Simulation summary

C10H6F2N4 (P-1, no. 2) by r2SCAN+rVV10 => m_h at 6° to [100] 5.4 m_0, m_h* (7° from b) 14 m_0, effective hole mass along the ab-plane normal 28 m_0
Ga2BiSb (I-42d, no. 122) by r2SCAN+rVV10 => solar energy absorption of an opaque layer 55 %, visible light transmittance of a 10 nm film 32 %, spectral width of the hyperbolic regime 0.00 eV, interband ε_2 averaged over 800–2500 nm 9.4
Sr2NI(10-14) (R-3m) with a BiCuS2(001) (Pnma) overlayer by r2SCAN+rVV10 with HSE06 band edges => CBM of the film relative to the substrate -1.64 eV
Sc3GaO6 (R-3, no. 148), (10-11)-oriented surface, half a layer of Sc termination above O and O, from the bulk band edges by DFT (r2SCAN) => conduction band minimum below the vacuum level 1.08 eV
Cu3V2O9(O2) (C2/m, no. 12) by DFT (r2SCAN) (remark: has imaginary modes; may be too low, without LO-TO splitting) => ω_max 1591 cm-1
Mg3Ag3Zn2Ga (P-62m, no. 189) by DFT (r2SCAN) => reflectivity for light of wavelength 450 nm 75 %, reflectivity for light of wavelength 550 nm 72 %, reflectivity for light of wavelength 633 nm 67 %, reflectivity for light of wavelength 650 nm 67 %
iron diboride (P6_3/mmc, no. 194), double counting: fixed, bands: pbesol, kelvin: 600 by PBEsol+DMFT at 600 K with a fixed double counting, paramagnetic => charge gap of the paramagnetic DMFT solution 0.0 eV, effective mass enhancement from dynamical mean-field theory 1.39, DMFT Sommerfeld coefficient per mole of formula units 3.9 mJ/(mol K²), largest long-lived local moment of the paramagnet along a single axis from dynamical mean-field theory 0.26 μ_B, largest unscreened (instantaneous) local moment along one axis within DMFT 1.71 μ_B
Sc4TeSe2 (Cmcm, no. 63) by DFT (r2SCAN) => plasma frequency ω_p 2.19 eV, rms band velocity at the Fermi level 2.78 ×10⁵ m/s, ρ·λ 30.6 ×10⁻¹⁶ Ω m², minimum unscreened plasma frequency 2.00 eV, maximum plasma frequency 2.33 eV, resistivity–mean free path product along the best axis 27.7 ×10⁻¹⁶ Ω m²